Computed values

Calculations on Tl2In in I4/mmm with r²SCAN with the coupling to phonons yield a r2SCAN Sommerfeld coefficient of 6.23 mJ/(mol K²).
Calculations on ScGaPAs in R3m with PET-OMAD-S (machine-learned potential) yield an elastic stiffness coefficient c44 of 1.47 GPa and a polycrystalline Poisson's ratio ν (Hill average) of 0.431.
With r²SCAN+rVV10, we obtain for Cs2CuInCl6 in No. 123 a volume of 26.4 Å^3/atom.
With HSE06 hybrid DFT, we obtain for Tl3BiTe3 in No. 161 a computed bandgap of 1.01 eV.
With r²SCAN+rVV10, we obtain for Cs2BeB2O5 in No. 44 a crystal density of 3.69 g cm⁻³, an energy above the convex hull of competing phases of 148 meV atom⁻¹ and a cohesive energy per atom of 5.66 eV/atom.
Calculations on Cs2AgFeF6 in No. 225 with HSE06 hybrid DFT yield a net magnetic moment μ of 0.00 μB per atom.
With r2SCAN meta-GGA, we obtain for Co3Pt4Cu in No. 139 a formation energy per atom of -0.13 eV/atom.
With GGA-PBEsol, we obtain for HfHg in No. 123 a formation energy per atom of -0.17 eV/atom.
With r²SCAN+U, we obtain for Mg2MnO3 in No. 164 a volume of 9.8 Å^3/atom.
Calculations on Sr5Cu6ThO12 in No. 12 with r²SCAN+rVV10 yield a volume of 13.1 Å^3/atom.
Calculations on Co2Ga2Ge in No. 116 with r2SCAN meta-GGA yield a crystal density of 8.13 g cm⁻³, an energy above the convex hull of competing phases of 112 meV atom⁻¹, a cohesive energy per atom of 3.85 eV/atom and an electronic DOS g(EF) of 0.10 per eV per atom.
Calculations on ordered Na1.5Li0.5SO4 in No. 164 with r²SCAN+rVV10 yield a minimum optical phonon frequency at q = 0 of -71 cm⁻¹ and a highest zone-centre phonon wavenumber with the longitudinal-optical (LO) correction of 1306 cm⁻¹.
With r2SCAN meta-GGA, we obtain for Si3P2 in No. 12 (temperature: 300) a four-phonon contribution to the total scattering rate of heat-carrying phonons at 300 K (BTE, r2SCAN) of 6 % and a phonon mean-free-path at a normalised accumulated thermal conductivity of 0.5 at 300 K (Peierls–Boltzmann equation, r²SCAN) of 324.3 nm.
Calculations on Ba2B6O11 in No. 7 with r2SCAN meta-GGA yield a net magnetic moment μ of 0.00 μB per atom.
With r2SCAN meta-GGA, we obtain for ordered K0.5Na0.5NbO3 in No. 26 a formation energy per atom of -2.75 eV/atom.
Experimentally, Mg2SiO4 (Imma) has a density of 3.47 g/cm³ (wadsleyite, up to 3 wt% possible). Calculations on wadsleyite (Mg2SiO4) in Imma with r2SCAN meta-GGA yield a crystal density of 3.47 g cm⁻³, an energy above the convex hull of competing phases of 38 meV atom⁻¹ and a cohesive energy per atom of 5.82 eV/atom.